formula  space group  system  functional  energy relative to the P4/mmm ordering [meV/atom]
Ta2NbMo3  I4/mmm, tetragonal  I4/mmm ordered phase, 56% dissimilar pairs  PET-OMat-S (machine-learned potential)  0.682